| formula | symmetry | theory | remark | result |
|---|---|---|---|---|
| orthorhombic MgTbNi | Cmcm | PET-OMat-S (machine-learned potential) | - | cell volume V (Z = 4) 255.9 Å³; volume per atom 21.32 Å³ |
| cubic Ca$_{3}$Sr | Pm-3m | PBEsol | - | conventional cell volume (4 atoms) 173.3 Å³; volume per atom 43.31 Å³ |
| hexagonal LaCl$_{3}$ | P6$_{3}$/m | PBE+D3(BJ) | - | unit cell volume (8 atoms) 208.3 Å³; volume per atom 26.04 Å³ |
| tetragonal AgInPb$_{5}$ | P4/mmm | PBEsol | - | unit-cell volume (Z = 1) 203.2 Å³ |
| monoclinic GdPtAl$_{4}$Ge$_{2}$ | C2/m | PBEsol | - | cell volume V 308.9 Å³; number of atoms in the cell 16 |
| CuAu-ordered AlGaN$_{2}$ | - | LDA | - | unit cell volume 42.70 Å³; number of formula units Z 1 |
| YPd14Sn | P4/mmm | r²SCAN | - | unit cell volume (16 atoms) 251.8 Å³ |
| orthorhombic ScSeF | Cmcm | PET-MAD-S 1.6 (machine-learned potential) | - | unit cell volume 220.3 Å³; number of atoms in the cell 12 |
| hexagonal KZnP | P6$_{3}$/mmc | HSE06 | - | volume of the conventional unit cell (Z = 2) 148.0 Å³ |
| tetragonal LiNiGa$_{4}$ | I4/mcm | PBE | - | volume of the unit cell 374.9 Å³; number of atoms in the cell 24; volume per atom 15.62 Å³ |
| monoclinic La$_{2}$SiBr$_{2}$ | C2/m | r2SCAN+rVV10 | - | unit-cell volume 630.4 Å³; number of atoms in the cell 20 |
| trigonal CuGaO$_{2}$ | P3m1 | LDA | - | conventional cell volume 45.52 Å³; number of formula units Z 1; volume per atom 11.38 Å³ |
| rhombohedral LiTe$_{3}$ | R-3m | optB86b-vdW | - | cell volume (hexagonal axes) 332.0 Å³; number of atoms in the cell 12 |
| Y2O3 | R-3c | PET-OMat-S (machine-learned potential) | - | volume of the unit cell (hexagonal axes) 442.5 Å³; number of formula units Z 6 |
| orthorhombic LaNiSnGe | Cmcm | r²SCAN | - | unit cell volume 344.6 Å³; number of formula units Z 4; volume per atom 21.54 Å³ |
| Ba2Pt2Pd2Sb3 | I-4m2 | HSE12s | - | unit cell volume 458.3 Å³; number of formula units Z 2 |
| cubic W$_{4}$Re$_{3}$Ir | Im-3m | r2SCANh | - | unit cell volume 244.5 Å³; number of formula units Z 2; volume per atom 15.28 Å³ |
| TaNb2P3 | C2/m | PET-OMat-S (machine-learned potential) | - | volume of the conventional unit cell (Z = 4) 390.2 Å³ |
| wurtzite MgO | P63mc | PBEsol | - | unit cell volume (4 atoms) 47.32 Å³; volume per atom 11.83 Å³ |
| In2Ga5As5Sb2 | R3m | r²SCAN | - | conventional cell volume (hexagonal axes, Z = 3) 1098 Å³ |
| Zr3Al | Pm-3m | EAM (force field) | - | unit cell volume (4 atoms) 89.51 Å³; volume per atom 22.38 Å³ |
| orthorhombic MnFe$_{3}$Co | Imm2 | PBEsol | doubtful | unit cell volume (Z = 2) 101.7 Å³ |
| LiIn2AlCl6 | Fm-3m | rSCAN | - | unit cell volume 925.6 Å³; number of formula units Z 4; volume per atom 23.14 Å³ |
| triclinic Zr$_{4}$TeO$_{11}$ | P-1 | HSE06 | - | unit-cell volume (32 atoms) 477.4 Å³; volume per atom 14.92 Å³ |